## tetragonal Al₅Mn₃ (No. 139)
DFT-r2SCAN results
net moment: 2.79 μB/formula unit

## tetragonal ZnMnY₂C (No. 123)
DFT-r2SCAN results
net moment: 0.00 μB/formula unit

## cubic Ni₄PdCo (No. 216)
PBEsol+SOC results
remark: doubtful; another spin order may be lower
net moment: 4.56 μB/formula unit

## orthorhombic NiFe₃B₂ (No. 42)
r²SCAN+rVV10 results
net moment: 7.20 μB/formula unit

## cubic Cr₂₃C₆ (No. 225)
PBE+D3 results
net moment: 0.00 μB/formula unit

## orthorhombic Fe₂YO₅ (No. 55)
r²SCAN+U results
net moment: 0.00 μB/formula unit

## orthorhombic MoLaO₃ (No. 62)
r²SCAN+U results
net moment: 0.00 μB/formula unit

## trigonal MgB₁₂H₉ (No. 164)
DFT-r2SCAN results
net moment: 0.00 μB/formula unit

## HfNbCrN3 (P3m1)
DFT-PBEsol results
remark: another spin order may be lower
net moment: 2.21 μB/formula unit

## Ca2MnI6 (R-3)
DFT (LDA) results
remark: other calculations of this phase find no net moment
net moment: 5.00 μB/formula unit

## orthorhombic Dy₃AsSe₂ (No. 71)
r²SCAN+rVV10 results
remark: 4f moments left out
net moment: 0.00 μB/formula unit

## hexagonal GaBaSiH (No. 186)
DFT-r2SCAN results
net moment: 0.00 μB/formula unit

## rhombohedral Al₂Sc₅ (No. 166)
DFT-r2SCAN results
net moment: 0.00 μB/formula unit

## hexagonal Ti₂SbS (No. 194)
DFT-r2SCAN results
net moment: 0.00 μB/formula unit

## orthorhombic AlScO₃ (No. 33)
DFT-r2SCAN results
net moment: 0.00 μB/formula unit

## Sr3As8Te3 (P21/m)
r²SCAN+rVV10 results
net moment: 0.00 μB/formula unit

## BaMgZr2S6 (P-31m)
r²SCAN+rVV10 results
net moment: 0.00 μB/formula unit

## hexagonal MnCaTeO₆ (No. 182)
r²SCAN+U results
net moment: 0.00 μB/formula unit

## rhombohedral Pt₂SbTe₃ (No. 148)
DFT-r2SCAN results
net moment: 0.00 μB/formula unit

## Ta2O5 (P4/nmm)
DFT-HSE06 results
net moment: 0.00 μB/formula unit

## CaNiF4 (I4/mcm)
r²SCAN+U results
net moment: 2.00 μB/formula unit

## tetragonal Al₅PdTi₄ (No. 123)
DFT-r2SCAN results
net moment: 0.00 μB/formula unit

## SrNiIr (Imma)
DFT-r2SCAN results
net moment: 0.34 μB/formula unit

## cubic TiPbLiH₆ (No. 216)
DFT-PBE results
remark: another spin order may be lower
net moment: 0.51 μB/formula unit

## RuO(SO4) (C2/c)
DFT-r2SCAN results
net moment: 0.00 μB/formula unit

## Sr3SnSe2S2 (Cm)
DFT-r2SCAN results
net moment: 0.00 μB/formula unit

## MnMoPtNi (Pmmm)
vdW-DF2 results
remark: doubtful; another spin order may be lower
net moment: 1.03 μB/formula unit

## YFe3Al9 (C2/m)
DFT-r2SCAN results
net moment: 4.78 μB/formula unit

## rhombohedral Sc₈C₅ (No. 166)
r²SCAN+rVV10 results
remark: the magnetic order is undecided
net moment: 2.00 μB/formula unit

## CoTaO3 (R-3)
DFT-r2SCAN results
remark: another spin order may be lower
net moment: 2.0 μB/formula unit

## tetragonal CuRb₂F₅ (No. 123)
DFT-PBEsol results
remark: not the ground state
net moment: 1.00 μB/formula unit

## SnSiO4 (Cmmm)
DFT-HSE06 results
net moment: 0.00 μB/formula unit